Simulation summary

Formula, Space group, Method, Result
LaRh2O6, "P-31m, no. 162", SOGGA, unit cell volume (9 atoms) 116.7 Å³
Tm2ZrNi2, P-1, r2SCAN meta-GGA, volume of the conventional unit cell 299.7 Å³; number of atoms in the cell 15